{"compound": "ZnCaGe", "space_group": "#129", "method": "PBEsol", "conventional cell volume [Å³]": 122.6, "number of atoms in the cell": 6}
{"compound": "TiS₃ (titanium trisulfide)", "space_group": "#63", "method": "r2SCAN+rVV10", "cell volume (Z = 4) [Å³]": 301.6, "volume per atom [Å³]": 18.85}
{"compound": "GaIr₃La₄", "space_group": "#25", "method": "r²SCAN", "conventional cell volume [Å³]": 199.5, "number of formula units Z": 1}
{"compound": "PbIrGd₂", "space_group": "#123", "method": "r²SCAN", "cell volume V (Z = 1) [Å³]": 98.28}